First-principles data

Formula	Symmetry	System	Method	Result
tetragonal Al1 Pd1 Rh1 Zn1	P4mm, No. 99	(110) surface plane, 8.5 Å thick film	LDA	average DOS within approximately ±0.2 eV of the Fermi level 0.356 states/eV per atom
orthorhombic Ag1 In1 Sr1	Imm2, No. 44	-	r2SCAN	average DOS within approximately ±0.2 eV of the Fermi level 0.519 states/eV per atom
monoclinic Ce2 N6 Pm1 Sm3	C2/m, No. 12	-	r2SCAN	N(E_F) 0.39 per eV per atom
monoclinic Au4 Mg7 Sr3	C2/m, No. 12	-	r2SCAN	Sr 4d projected DOS at the Fermi level (states/eV per Sr atom) 0.85; Au 5d projected DOS at the Fermi level (states/eV per Au atom) 0.046
orthorhombic Cu1 Ga1 S1 Se1	I212121, No. 24	missing Se atom	HSE06	(0/2+) defect level above the top of the valence band 0.19 eV; (0/2+) defect level below the bottom of the conduction band 1.55 eV
D022 niobium trialuminide	-	p-type conduction	HSE06 + spin-orbit coupling	thermopower at 900 K for a doping level of 1e+18 cm⁻³ 15 μV K⁻¹; thermopower at 900 K for a doping level of 1e+19 cm⁻³ 16 μV K⁻¹; thermopower at 900 K for a doping level of 1e+20 cm⁻³ 20 μV K⁻¹; thermopower at 900 K for a doping level of 1e+21 cm⁻³ 51 μV K⁻¹
tetragonal La2 Mg1 Ni3 Sn4	P-4m2, No. 115	-	r2SCAN	imaginary part of the dielectric constant due to interband transitions at 0.5 eV 41; imaginary part of the dielectric constant due to interband transitions at 0.75 eV 29; imaginary part of the dielectric constant due to interband transitions at 1 eV 19; imaginary part of the dielectric constant due to interband transitions at 1.25 eV 16; imaginary part of the dielectric constant due to interband transitions at 1.5 eV 17; imaginary part of the dielectric constant due to interband transitions at 2 eV 15
monoclinic S2 Se1 Sr6 Te3	C2, No. 5	-	MACE-MPA-0 (machine-learned potential)	Voigt–Reuss–Hill shear modulus 23.58 GPa; Young's modulus (Voigt–Reuss–Hill average) 58.12 GPa; ω_max(Γ) of the simulation cell 185.8 cm⁻¹; Sr6S5Se–Sr6Te5Se mixing energy (C2/m endmembers as reference) 32.23 meV per atom; Poisson's ratio (Hill) 0.233; speed of sound (longitudinal, polycrystalline) 3.944 km s⁻¹
monoclinic C5H11KO8S	P21, No. 4	-	r2SCAN+rVV10	effective electron mass in the b direction 0.98 m₀; effective mass of electrons at an angle of 19° to the crystallographic a axis 1.1 m₀; conduction-band effective mass at 19° from the normal to the (001) plane 1.5 m₀
orthorhombic Au1 Mg1 O2	Cmmm, No. 65	-	r2SCAN	volume per atom 12 Å^3/atom
Ac2AgO4	I4/mmm	-	r2SCAN	plasma energy ħω_p 3.20 eV; r.m.s. Fermi speed 8.82 ×10⁵ m/s; figure of merit ρ_0λ 42.1 ×10⁻¹⁶ Ω m²; minimum plasma frequency 0.07 eV; maximum Drude plasma frequency 3.92 eV; ρλ product along the best axis 28.1 ×10⁻¹⁶ Ω m²
orthorhombic Ge1 Pd6 Pt1	Cmmm, No. 65	-	r2SCAN	avg. Bader vol. (Pd) 14.9 Å³; avg. Bader vol. (Pt) 17.1 Å³; avg. Bader vol. (Ge) 13.1 Å³
monoclinic C3 I1 N1	P21/m, No. 11	at 3 gigapascals	PET-OMat-S+D3(BJ) (machine-learned potential)	volume per atom 17 Å^3/atom
Pt2Ni3B2	C2/m	at 4.5 GPa	LDA (VWN)	average DOS within approximately ±0.2 eV of the Fermi level 0.479 states/eV per atom
tetragonal Pd4 Sb1	I4/m, No. 87	-	r2SCAN	magnitude of e²qQ/h at the Sb site 82.1 MHz; highest pure quadrupole resonance frequency of antimony 24.6 MHz
orthorhombic Al5 Pt3 Sc2	Cmc21, No. 36	-	r2SCAN	Sc 3d projected DOS at the Fermi level (states/eV per Sc atom) 0.79; Pt 5d projected DOS at the Fermi level (states/eV per Pt atom) 0.17; Al 3p projected DOS at the Fermi level (states/eV per Al atom) 0.31